DFT results

At the a calculation of effective masses (r2SCAN on HSE06's structure, without spin-orbit coupling) level, w-boron nitride shows a minimum energy spacing between the highest and second-highest valence bands near the band edge of 0.00 eV, a m_h* along the lightest direction of 0.81 mₑ, a highest hole effective mass in any crystal direction of 1.25 mₑ, a magnitude of the exchange splitting of the valence band edge of 0.00 eV and a separation ΔE between the top valence band and the next lower band at the hole band edge of 0.00 eV.